First-principles data

formula	space group	theory	result
Hf3SSe3Te2	Cm	rev-vdW-DF2	cell volume V (18 atoms) 473.3 Å³
intermetallic TiCo2Cu	No. 123	PBEsol	cell volume V (4 atoms) 45.38 Å³; volume per atom 11.34 Å³